First-principles data

DFT-HSE06 predicts that Ga2NSb [Pmc21] (-1.2% uniaxial strain along [100]) has a computed band gap of 0.00 eV.